Calculated properties

Task: estimate the r2SCAN result for Ce8CN3Cl4 [R-3m, #166].
Answer: PDOS(EF) of cerium 5d orbitals per eV per atom of Ce 0.48, PDOS(EF) of cerium 4f orbitals per eV per atom of Ce 0.89, PDOS(EF) of carbon 2p orbitals per eV per atom of C 0.095, PDOS(EF) of nitrogen 2p orbitals per eV per atom of N 0.029 and PDOS(EF) of chlorine 3p orbitals per eV per atom of Cl 0.023

Task: estimate the PBEsol result for the (105) surface plane of Ba6SrBi3F8 [P4/mmm, #123].
Answer: work function 2.85 eV

Q: What does r2SCAN give for Ru2ZrSi [Cmcm, #63]?
A: The real part of the dielectric constant at a wavelength of 633 nm is 13 and the optical dielectric constant (imaginary part, 633 nm) is 28.

Task: estimate the r²SCAN+rVV10 result for face-centered cubic Al (111) on top of orthorhombic InOF (100) (remark: this method failed a lab check: work of separation).
Answer: W_sep 1.78 J m⁻²

Q: What does r²SCAN + SOC give for ordered BaTe0.75Se0.25 [Cmmm, #65]?
A: The undoped electrical conductivity over relaxation time at 900 K is 0.00018 ×10¹⁸ per Ω m s.

Q: What does r²SCAN+rVV10 give for a neutral O vacancy in TlAc3O3 [C2/m]?
A: The change in total supercell magnetisation on introducing a vacancy is 0.00 μ_B.

Task: estimate the r²SCAN+rVV10 result for ordered Cs0.5Na0.5AgCl2 [I222, #23].
Answer: a-axis electron effective mass 0.52 mₑ, electron effective mass along [010] 0.58 mₑ and electron effective mass along c 0.91 mₑ

Q: What does LDA give for ordered Zn0.75Cd0.25S0.25Se0.25Te0.5 [Cm, #8]?
A: The ΔHf is -0.54 eV atom⁻¹.

Q: What does HSE06 give for the (11-20) surface plane of Pt2SnBi [P-6m2, #187] (d_slab = 4.2 Å) (remark: doubtful)?
A: The DOS within ~0.2 eV of EF is 0.247 states/eV per atom.

Task: estimate the HSE06 result for Cd2YPO6 [R-3, #148].
Answer: theoretical lowest direct bandgap 3.616 eV

Q: What does r²SCAN+U give for K2MnP2O7 [P21/c, #14]?
A: The elastic stiffness C44 is 24.6 GPa, the elastic stiffness C55 is 23.8 GPa, the elastic stiffness C66 is 36.1 GPa, the elastic stiffness C15 is -0.9 GPa, the elastic stiffness C25 is -4.8 GPa and the elastic stiffness C35 is -3.2 GPa.

Q: What does r²SCAN+rVV10 with HSE06 band edges give for the tetragonal Cs2HgO2 (110)/cubic GaAs (110) heterointerface?
A: The VBO (Cs2HgO2 − GaAs) is -1.35 eV and the CBO (Cs2HgO2 − GaAs) is 0.748 eV.

Task: estimate the r2SCAN result for Cd3BeO4 [I-42m, #121].
Answer: ΔHf -1.56 eV atom⁻¹

Q: What does r2SCAN give for Ba3ZnO4 [R-3c]?
A: The directionally averaged hole effective mass (harmonic mean) is 1.084 mₑ.

Q: What does HSE06 give for KLaTi2O6 [Imm2, #44]?
A: The ΔHf is -3.15 eV atom⁻¹.

Task: estimate the r²SCAN with HSE06 band edges result for Sm on Zn's site in ZnAl2Se4 [I-4] (in the growth that favours it most).
Answer: ΔHf (EF = E_VBM + Eg/2) 1.18 eV